Computed values

SevenNet-l3i5 (machine-learned potential) gives wurtzite GeSi in P6$_{3}$mc (+1.2% biaxial strain in the (0001) plane) an E$_{strained}$ − E$_{unstrained}$ of 2.956 meV/atom and an average in-plane normal stress (+ tensile, − compressive) of 1.764 GPa.
PBE+U predicts that tetragonal PbTiO3 in P4mm (-2.4% biaxial strain in the (001) plane, other dimensions held) has an E$_{strained}$ − E$_{unstrained}$ of 17.50 meV/atom and an average in-plane normal stress (+ tensile, − compressive) of -9.822 GPa.
MACE-MPA-0+D3(BJ) (machine-learned potential) predicts that cubic perovskite AlLaO$_{3}$ (+2.25% biaxial strain in the (001) plane, other dimensions held) has an E$_{strained}$ − E$_{unstrained}$ of 15.72 meV/atom and an average in-plane normal stress (+ tensile, − compressive) of 9.747 GPa.
PBEsol predicts that W3MoO12 in P4/mmm (+2.25% shear strain between [100] and [001]) has an E$_{strained}$ − E$_{unstrained}$ of 1.474 meV/atom and a shearing stress of 1.524 GPa.
PBE gives Pb$_{6}$S$_{3}$SeTe$_{2}$ in C2/m (-1% biaxial strain in the (100) plane) an E$_{strained}$ − E$_{unstrained}$ of 1.720 meV/atom and an average in-plane normal stress (+ tensile, − compressive) of -0.927 GPa.
PBEsol gives Rb2PtC2 in P-3m1 (+3% biaxial strain in the (0001) plane) an E$_{strained}$ − E$_{unstrained}$ of 7.107 meV/atom and an average in-plane normal stress (+ tensile, − compressive) of 1.429 GPa.
PBE predicts that hcp Ag in P6$_{3}$/mmc (+1% biaxial strain in the (0001) plane, other dimensions held) (remark: doubtful) has an E$_{strained}$ − E$_{unstrained}$ of 2.247 meV/atom.
PET-MAD-S 1.6+D3(BJ) (machine-learned potential) predicts that zincblende CdSe (+2.4% biaxial strain in the (111) plane) has an E$_{strained}$ − E$_{unstrained}$ of 8.351 meV/atom and an average in-plane normal stress (+ tensile, − compressive) of 1.965 GPa.
GFN1-xTB (tight binding) predicts that AlAs (+1% uniaxial strain along [111], other dimensions held) has an E$_{strained}$ − E$_{unstrained}$ of 0.772 meV/atom and a uniaxial stress (+ tensile, − compressive) of 1.142 GPa.
PW91 predicts that InGaP2 in P3m1 (+3.6% uniaxial strain along [0001]) has an E$_{strained}$ − E$_{unstrained}$ of 12.01 meV/atom and a uniaxial stress (+ tensile, − compressive) of 4.570 GPa.
MACE-MPA-0 (machine-learned potential) predicts that AlBPSb in P3m1 (+1.6% uniaxial strain along [0001]) has an E$_{strained}$ − E$_{unstrained}$ of 2.345 meV/atom and a uniaxial stress (+ tensile, − compressive) of 2.335 GPa.
MEAM (force field) predicts that rocksalt CTi in Fm$\bar{3}$m (+1.6% biaxial strain in the (110) plane) has an E$_{strained}$ − E$_{unstrained}$ of 8.256 meV/atom and an average in-plane normal stress (+ tensile, − compressive) of 7.496 GPa.
PBE+D3(BJ) gives rock-salt NaCl in Fm-3m (-1.6% uniaxial strain along [110]) an E$_{strained}$ − E$_{unstrained}$ of 0.590 meV/atom and a uniaxial stress (+ tensile, − compressive) of -0.615 GPa.
PET-MAD-S 1.6 (machine-learned potential) predicts that CLi$_{2}$N$_{2}$ in I4/mmm (+3.6% shear strain between [100] and [001]) has an E$_{strained}$ − E$_{unstrained}$ of 0.452 meV/atom and a shearing stress of 0.341 GPa.
PET-OMAD-S (machine-learned potential) predicts that fluorite CdF$_{2}$ in Fm$\bar{3}$m (+2.4% biaxial strain in the (001) plane) has an E$_{strained}$ − E$_{unstrained}$ of 8.731 meV/atom and an average in-plane normal stress (+ tensile, − compressive) of 4.390 GPa.
PBE gives CdHgS$_{2}$ in P3m1 (-3.6% biaxial strain in the (10-10) plane, other dimensions held) an E$_{strained}$ − E$_{unstrained}$ of 27.47 meV/atom and an average in-plane normal stress (+ tensile, − compressive) of -4.855 GPa.